When a neutral vacancy on the aluminum sublattice in α-sodium metaaluminate is calculated with r2SCAN, the vacancy-induced change in total magnetic moment is 3 Bohr magnetons.